Simulation summary

Q: What does rMS-RPBEl give for SrMg2Au2Sn2 in R-3m?
A: The volume of the conventional unit cell (hexagonal axes, 21 atoms) is 509.2 Å³.

Q: What does r²SCAN give for Cd2Zn3Te5 in #119?
A: The volume of the conventional unit cell is 622.8 Å³ and the number of atoms in the cell is 20.

Task: estimate the r²SCAN result for K4IrS4 in #12 (remark: not the ground state).
Answer: volume of the conventional unit cell 518.7 Å³ and number of formula units Z 2

Q: What does r²SCAN give for NaTiO(PO4) in #62?
A: The volume of the conventional unit cell (32 atoms) is 370.6 Å³.

Q: What does r²SCAN give for SnGe4C in I-4m2?
A: The volume of the conventional unit cell (12 atoms) is 247.5 Å³.

Task: estimate the rev-vdW-DF2 result for V2CrS4Se2 in #156.
Answer: volume of the conventional unit cell (Z = 1) 162.7 Å³ and volume per atom 18.08 Å³

Q: What does GGA-PBE give for Sr3Fe4Ni2Ge6 in #71?
A: The volume of the conventional unit cell is 541.8 Å³ and the number of formula units Z is 2.

Task: estimate the r2SCAN+rVV10 result for CsGdCdSe3 in #63.
Answer: volume of the conventional unit cell 754.3 Å³, number of atoms in the cell 24 and volume per atom 31.43 Å³